B-Nb2O5 in C2/c, Nb vacancy
functional: HSE06 hybrid DFT
remark: further charges may be stable
(-1/-5) transition level above the valence band: 2.36 eV
(-1/-5) transition level below the conduction band: 1.74 eV